DFT results

| crystal | symmetry | theory | result |
|---|---|---|---|
| AgPtTi4 | P4/mmm | PET-OMat-S (machine-learned potential) | unit cell volume (6 atoms) 101.2 Å³ |
| AsBIn3Sb3 | R3m | r²SCAN+SOC | unit cell volume (hexagonal axes) 701.5 Å³; number of formula units Z 3 |
| MgCu2Se2 | P-4m2 | PBEsol | unit cell volume (5 atoms) 95.83 Å³ |
| Nb2MoAl | Fm-3m | SOGGA11 | unit cell volume 267.7 Å³; number of formula units Z 4; volume per atom 16.73 Å³ |
| GdNbO3 | Pca21 | r2SCAN | unit cell volume (Z = 4) 262.2 Å³ |
| CsScTe2 | R-3m | PET-MAD-S 1.6 (machine-learned potential) | unit cell volume (hexagonal axes, 12 atoms) 433.2 Å³ |
| 2H-tungsten(IV) selenide | - | LDA+SOC | unit cell volume 117.2 Å³; number of formula units Z 2 |
| Hf3Si3N8 | P-6 | PET-OMat-S (machine-learned potential) | unit cell volume 191.4 Å³; number of formula units Z 1; volume per atom 13.67 Å³ |
| BCo2SiZr | I4mm | r2SCAN | unit cell volume 117.0 Å³; number of atoms in the cell 10; volume per atom 11.70 Å³ |
| Zn2SeTe | Pmm2 | BEEF-vdW | unit cell volume 324.5 Å³; number of formula units Z 3 |
| CuInSTe | Cc | optPBE-vdW | unit cell volume 425.6 Å³; number of formula units Z 4 |
| Pb5SSe4 | C2/m | PET-MAD-S 1.6 (machine-learned potential) | unit cell volume 579.8 Å³; number of formula units Z 2 |